Simulation summary

compound, space group, theory, result
CaPtCuSi2, #119, DFT (r2SCAN), conventional cell volume (10 atoms) 167.4 Å³
AgCuGa2Te3Se, #8, PET-MAD-S 1.6+D3(BJ) (machine-learned potential), conventional cell volume (Z = 2) 432.6 Å³
Pt5GeP, #123, hybrid DFT (HSE06), unit cell volume (Z = 1) 106.0 Å³
NiIn2SnTe, #123, r²SCAN+rVV10, volume of the unit cell 123.2 Å³; number of formula units Z 1
NaCl-type KI, -, DFT (PBE), unit cell volume (Z = 4) 369.9 Å³; volume per atom 46.24 Å³
Hg2SeTe, #115, DFT (PBEsol), unit cell volume 127.1 Å³; number of atoms in the cell 4; volume per atom 31.77 Å³
Co, Fm-3m, WC, volume of the unit cell 41.84 Å³; number of atoms in the cell 4; volume per atom 10.46 Å³
Ga2CrO5, #10, r²SCAN+U, unit cell volume 339.5 Å³; number of formula units Z 4
Cu2FeS3, #9, DFT (r2SCAN), cell volume (Z = 4) 427.2 Å³
Sn3GeO4, #12, rev-vdW-DF2, unit cell volume 560.0 Å³; number of atoms in the cell 32
palmierite-type Ba3P2O8, -, DFT (PBEsol), "volume of the unit cell (hexagonal axes, 39 atoms) 560.7 Å³"
Pb3SSeTe, #44, BLYP, unit cell volume (12 atoms) 398.1 Å³; volume per atom 33.17 Å³